Zr5Pb3 (P63/mcm)
functional: r2SCAN+rVV10
net moment: 0.00 μB per formula unit